## BaMnFe3O7 (space group C2)
HSE results
unit cell volume (Z = 2): 316.8 Å³

## NaBrCl2 (space group R-3m)
r²SCAN results
remark: doubtful: it relaxed to a cell whose proportions differ from the given one's by over 8%
unit cell volume (hexagonal axes, 12 atoms): 318.9 Å³

## chalcopyrite CuGaTe2 (space group I-42d)
r²SCAN+SOC results
unit cell volume: 437.8 Å³
number of atoms in the cell: 16

## Mo4S7Se (space group Cm)
HSE06+D3(BJ) results
unit cell volume: 405.9 Å³
number of formula units Z: 2

## Tl4PbO3 (space group P3m1)
HSE results
unit cell volume (Z = 1): 188.6 Å³

## MgBe2Te3 (space group Cc)
GGA-PBEsol results
unit cell volume: 608.7 Å³
number of atoms in the cell: 24

## CuBr2 (space group P4/mmm)
PBE+D3(BJ) results
unit cell volume (3 atoms): 88.91 Å³
volume per atom: 29.64 Å³

## Nb7Zn6 (space group R-3m)
r²SCAN results
unit cell volume (hexagonal axes): 622.0 Å³
number of formula units Z: 3
volume per atom: 15.95 Å³

## YRhSi (space group Pnma)
r²SCAN results
unit cell volume: 215.8 Å³
number of atoms in the cell: 12

## TlBiS2 (space group R-3m)
GGA-PBE results
unit cell volume (hexagonal axes): 334.6 Å³
number of atoms in the cell: 12

## ZrBeSi (space group P6_3/mmc)
CHGNet 0.3.0 (machine-learned potential) results
unit cell volume (Z = 2): 89.00 Å³

## Bi (space group Im-3m)
MACE-MPA-0 (machine-learned potential) results
unit cell volume: 62.77 Å³
number of atoms in the cell: 2

## Bi2TiO5 (space group I4mm)
r²SCAN+rVV10 results
unit cell volume (16 atoms): 268.2 Å³

## SiB2O5 (space group I-4)
r²SCAN results
unit cell volume: 786.9 Å³
number of atoms in the cell: 32
volume per atom: 24.59 Å³

## Mo7Ni (space group Im-3m)
PET-OMat-S (machine-learned potential) results
unit cell volume: 243.4 Å³
number of formula units Z: 2

## Hf2OsZn (space group Fm-3m)
r²SCAN results
unit cell volume (16 atoms): 280.2 Å³